compound & space group & functional & result \\
\hline
diyttrium carbide electride & - & revTPSS & cell volume V (hexagonal axes, 9 atoms) 205.7 Å³; volume per atom 22.86 Å³ \\
cubic NaLiSr$_{2}$F$_{6}$ & Fm$\bar{3}$m, no. 225 & DFT-r2SCAN & cell volume V 490.8 Å³; number of formula units Z 4 \\
orthorhombic TiV$_{14}$Cr & Cmmm, no. 65 & DFT-r2SCAN & cell volume V 432.6 Å³; number of atoms in the cell 32 \\
tetragonal CaNiZnSi$_{2}$ & I$\bar{4}$m2, no. 119 & DFT-r2SCAN & cell volume V (10 atoms) 161.3 Å³ \\